Calculated properties

Pd5SnAs [P4/mmm] | r²SCAN | main component V<sub>zz</sub> of the EFG tensor at Sn: 0.46 ×10²¹ V/m² | (V<sub>xx</sub> − V<sub>yy</sub>)/V<sub>zz</sub> at the Sn site: 0.00 | main component V<sub>zz</sub> of the EFG tensor at As: 1.76 ×10²¹ V/m² | (V<sub>xx</sub> − V<sub>yy</sub>)/V<sub>zz</sub> at the As site: 0.00 | modulus of the arsenic nuclear quadrupole coupling e²Qq/h: 13.2 MHz | max. NQR freq. (As): 6.62 MHz
Pt<sub>2</sub>Y<sub>7</sub>Se<sub>2</sub> [Imm2] | r²SCAN | shear modulus: 34.3 GPa | E: 88.3 GPa | Poisson's ratio ν: 0.29 | crystal density: 6.90 g/cm³ | hydrostatic bulk modulus: 67.8 GPa | universal anisotropy index (5G_V/G<sub>R</sub> + K<sub>V</sub>/K<sub>R</sub> − 6): 0.31
Hf<sub>3</sub>Ca<sub>8</sub>GeO<sub>16</sub> [P2<sub>1</sub>/m], ion: Mn2+ | r2SCAN+U, scaled to measurement | E<sub>em</sub>(Mn²⁺) from r²SCAN+U: 1.79 eV
SnLa<sub>2</sub>O<sub>2</sub>S<sub>3</sub> [Pnma] | r2SCAN+rVV10 | cell volume per atom: 20.4 A^3/atom